Calculated properties

Mn2Pt5Al (space group Pbam)
functional: r2SCAN
electron occupation of the 3d subshell per manganese atom: 5.5
centre of gravity of the occupied Mn 3d states with respect to the Fermi energy: -2.95 eV
electron occupation of the 5d subshell per platinum atom: 9.1
centre of gravity of the occupied Pt 5d states with respect to the Fermi energy: -3.48 eV
electron occupation of the 3p subshell per aluminum atom: 2.4
centre of gravity of the occupied Al 3p states with respect to the Fermi energy: -4.54 eV

a-C₅₃Si₄₇ (2.406 g/cc)
functional: r²SCAN+rVV10
remark: a learned potential made the glass; the glass is under strong stress
pressure (p): -10.6 GPa

F-43m SiC(110) on R-3m RbLaO2(10-14)
functional: r²SCAN+rVV10
work of separation: 1.00 J m-2
d_min (film–substrate): 1.63 Å
interface dipole potential step ΔV: 2.31 eV

sodalite-type Al₆O₁₂Sr₄Te
functional: r2SCAN
shear modulus G: 38.7 GPa
elastic modulus: 101 GPa
ν: 0.31
calculated density: 3.33 g cm⁻³
bulk modulus of elasticity: 87.5 GPa
Ranganathan–Ostoja-Starzewski anisotropy index: 0.50